compound  symmetry  case  method  remark  result
AsSe2  C2/m, monoclinic  ultrathin sheet, thickness of 2 layers  HSE06+D3  -  energy of cleavage 0.25 J/m^2
Mg2InNbO6  R3  -  r2SCAN  -  stiffness coefficient c11 293 GPa; stiffness coefficient c12 126 GPa; stiffness coefficient c13 97.1 GPa; stiffness coefficient c33 263 GPa; stiffness coefficient c44 78.1 GPa; stiffness coefficient c14 10.3 GPa
Ni2TaZn  Fm-3m, cubic  -  r2SCAN  -  G-modulus 57 GPa; E 158 GPa
GaAlO2  R-3m  electrons  r²SCAN with spin–orbit coupling  The undoped crystal's own electrons and holes change the coefficient by 10 μV/K or more up to 10²⁰ per cm³ at 300 K, up to 10²⁰ at 600 K and up to 10²⁰ at 900 K, and the second set's often at heavier doping and lower temperature too. Those values, of which some even have their sign reversed, hang on the overlap, and on giving electrons and holes the same relaxation time. r2SCAN can close a real gap. HSE06 gives these bands a gap of 0.08 eV  maximum power factor per unit relaxation time (PF/τ) at 300 K 23 ×10¹⁰ W/(m K² s); maximum power factor per unit relaxation time (PF/τ) at 600 K 74 ×10¹⁰ W/(m K² s); maximum power factor per unit relaxation time (PF/τ) at 900 K 140 ×10¹⁰ W/(m K² s)